Calculated properties

## copper(I) phosphate [P3̄m1]
r2SCAN with spin–orbit coupling results
valence spin splitting: 0.00 meV
valence spin splitting coefficient α: 0.00 eV Å
conduction spin splitting: 0.00 meV
conduction spin splitting coefficient α: 0.00 eV Å

## AgC₃N₂H₆S [P1̄]
r2SCAN with spin–orbit coupling results
valence spin splitting: 0.00 meV
valence spin splitting coefficient α: 0.00 eV Å
conduction spin splitting: 0.00 meV
conduction spin splitting coefficient α: 0.00 eV Å

## alpha-PdCl2 [Pnnm]
r2SCAN with spin–orbit coupling results
valence spin splitting: 0.00 meV
valence spin splitting coefficient α: 0.00 eV Å
conduction spin splitting: 0.00 meV
conduction spin splitting coefficient α: 0.00 eV Å

## lanthanum scandium sulfide (La₃ScS₆) [R3̄]
r2SCAN with spin–orbit coupling results
valence spin splitting: 0.00 meV
valence spin splitting coefficient α: 0.00 eV Å
conduction spin splitting: 0.00 meV
conduction spin splitting coefficient α: 0.00 eV Å

## lithium palladium oxide (LiPdO₂) [P1̄]
r2SCAN with spin–orbit coupling results
valence spin splitting: 0.00 meV
valence spin splitting coefficient α: 0.00 eV Å
conduction spin splitting: 0.00 meV
conduction spin splitting coefficient α: 0.00 eV Å

## rubidium thallium cerium fluoride (RbTlCeF₆) [P4₂nm]
r2SCAN with spin–orbit coupling results
valence spin splitting: 31 meV
conduction spin splitting: 0.00 meV

## C₁₄H₁₇N₅OS₂Zn [P1̄]
r2SCAN with spin–orbit coupling results
valence spin splitting: 0.00 meV
valence spin splitting coefficient α: 0.00 eV Å
conduction spin splitting: 0.00 meV
conduction spin splitting coefficient α: 0.00 eV Å

## NaRhSi₂O₆ [C2/c]
r2SCAN with spin–orbit coupling results
valence spin splitting: 0.00 meV
valence spin splitting coefficient α: 0.00 eV Å
conduction spin splitting: 0.00 meV
conduction spin splitting coefficient α: 0.00 eV Å